First-principles data

| Formula | Space group | System | Functional | Result |
|---|---|---|---|---|
| GaAl2BP4 | R3m | (0001) biaxial strain, ε = -1.2% | DFT-HSE06 | calculated electronic band gap 1.69 eV |
| BaSn2O3 | C2/c | - | DFT-r2SCAN | elastic stiffness C44 19.2 GPa; elastic stiffness C55 18.7 GPa; elastic stiffness C66 12.0 GPa; elastic stiffness C15 -7.0 GPa; elastic stiffness C25 -3.1 GPa; elastic stiffness C35 -6.3 GPa |
| Au3VSSe3 | R3m | - | DFT-r2SCAN | ΔE_f -0.29 eV/atom |
| Rb2LaReN4 | I-4 | - | DFT-r2SCAN | r²SCAN energy gap without spin-orbit interaction 2.24 eV |
| SrAl2O(BO3)2 | R-3c | - | DFT-r2SCAN | frequency-pressure slope of the highest phonon mode 7.8 cm-1/GPa; mode Grüneisen parameter γ of the highest optical phonon 0.62; min. Grüneisen γ (modes ≥ 50 cm-1) -27.4; bulk modulus (K) 103 GPa |
| LaInWO6 | P-31c | - | DFT-r2SCAN | ratio of bulk modulus to shear modulus 2.78; speed of sound (longitudinal) 5.36 km s⁻¹; transverse wave speed c_T 2.64 km s⁻¹; Debye sound velocity v_D 2.97 km s⁻¹; Debye characteristic temperature 364 K; amorphous limit of the lattice thermal conductivity 1.0 W/m·K |
| Mo4CuPt3 | Amm2 | - | r2SCAN+SOC | near-Fermi-level density of states (DOS, window half-width ≈ 0.2 eV) 0.618 states/eV per atom |
| ZrNbSb (1 0 0) surface | Pnma | 14.7 Å thick film | DFT (LDA) | work function 3.35 eV |